antiperovskite Ca$_{3}$SnN by r2SCAN → unit cell volume 116.5 Å³, number of atoms in the cell 5, volume per atom 23.31 Å³
Cu$_{3}$NbSe$_{2}$S$_{2}$ (space group Cmm2) by PBE → unit cell volume (Z = 2) 356.7 Å³, volume per atom 22.29 Å³
MgTe (space group Fm-3m) by HSE06 → unit cell volume 209.0 Å³, number of formula units Z 4, volume per atom 26.13 Å³
dhcp Pd by r2SCAN → unit cell volume (4 atoms) 59.81 Å³, volume per atom 14.95 Å³
ordered Mg$_{0.6}$Hg$_{0.2}$Zn$_{0.2}$Te (space group R3m) by PBEsol → unit cell volume (hexagonal axes, 30 atoms) 976.2 Å³, volume per atom 32.54 Å³
NdCu₂Ge₂ (space group I4/mmm, no. 139) by r2SCAN → unit cell volume (Z = 2) 174.2 Å³, volume per atom 17.42 Å³
MgCdZn2Te2S2 (space group Cm) by optPBE-vdW → unit cell volume (16 atoms) 434.7 Å³, volume per atom 27.17 Å³
Hf$_{2}$GaC (space group R$\bar{3}$m) by optB86b-vdW → unit cell volume (hexagonal axes, Z = 3) 192.6 Å³